Computed values

AuCsSe in Cmcm, #63
functional: PBEsol
unit cell volume (12 atoms): 424.3 Å³

CGeSiSn in R3m, #160
functional: PET-OMAD-S (machine-learned potential)
unit cell volume (hexagonal axes, Z = 3): 219.8 Å³

rubidium hyperoxide in I4/mmm, #139
functional: PET-OMAD-S (machine-learned potential)
conventional cell volume (Z = 2): 113.2 Å³

LaO$_6$STi in P312, #149
functional: PBE
unit-cell volume: 112.2 Å³
number of formula units Z: 1

Rb2P3 in Fmmm
functional: r2SCAN
cell volume: 1286 Å³
number of formula units Z: 8
volume per atom: 32.16 Å³

Cd$_2$Mo$_2$Re$_6$Ti$_9$ in I4/mmm, #139
functional: r²SCAN+rVV10
unit cell volume: 596.6 Å³
number of formula units Z: 2
volume per atom: 15.70 Å³

CaN$_2$Zr in R$\bar{3}$m, #166
functional: r²SCAN+rVV10
volume of the unit cell (hexagonal axes): 158.3 Å³
number of atoms in the cell: 12

AlO$_3$Sn in P$\bar{3}$1m, #162
functional: MS-B86bl
unit-cell volume (10 atoms): 141.8 Å³

chalcopyrite BCuSe$_2$
functional: r2SCAN
cell volume: 270.2 Å³
number of atoms in the cell: 16

BeCu$_2$I$_4$ in I$\bar{4}$2m, #121
functional: GFN1-xTB (tight binding)
unit cell volume (14 atoms): 426.5 Å³

BaMgNa$_2$ in Fm$\bar{3}$m, #225
functional: r2SCAN
cell volume V: 608.2 Å³
number of atoms in the cell: 16
volume per atom: 38.01 Å³

Cu$_2$HgPbS$_2$Se$_2$ in Fmm2, #42
functional: PET-OMAD-S (machine-learned potential)
cell volume: 741.3 Å³
number of atoms in the cell: 32
volume per atom: 23.17 Å³

Y6GaAlN8 in C2/m
functional: PET-MAD-S 1.6+D3(BJ) (machine-learned potential)
cell volume: 416.6 Å³
number of formula units Z: 2

YAlInN3 in P3m1
functional: MACE-MPA-0 (machine-learned potential)
conventional cell volume (Z = 1): 72.55 Å³

thorium orthogermanate in I4$_1$/amd, #141
functional: r2SCAN
unit-cell volume: 346.3 Å³
number of formula units Z: 4

Au$_7$Cs$_3$RbSn$_2$ in R3m, #160
functional: PET-OMat-S (machine-learned potential)
cell volume V (hexagonal axes, 39 atoms): 1277 Å³
volume per atom: 32.74 Å³

SrCu2Si in P63/mmc
functional: r2SCAN
cell volume V (Z = 2): 156.2 Å³
volume per atom: 19.52 Å³

RhTa in Cmcm, #63
functional: HSE06
unit cell volume: 127.7 Å³
number of formula units Z: 4

Pt2PdSi in I4/mcm
functional: r2SCAN
unit-cell volume: 234.6 Å³
number of formula units Z: 4

AlCo$_2$Ta in P4/mmm, #123
functional: PBE
cell volume (4 atoms): 51.56 Å³

Nb$_5$O$_2$ in I4/mmm, #139
functional: HSE06+D3(BJ)
cell volume (14 atoms): 186.3 Å³
volume per atom: 13.31 Å³

BaHgKSb in F$\bar{4}$3m, #216
functional: PET-MAD-S 1.6+D3(BJ) (machine-learned potential)
cell volume V (Z = 4): 562.8 Å³
volume per atom: 35.18 Å³

MgZn3O4 in Pm
functional: SevenNet-l3i5+D3(BJ) (machine-learned potential)
unit-cell volume: 96.74 Å³
number of formula units Z: 1
volume per atom: 12.09 Å³

HgS$_6$Zn$_5$ in P3m1, #156
functional: PBE
cell volume V (12 atoms): 254.3 Å³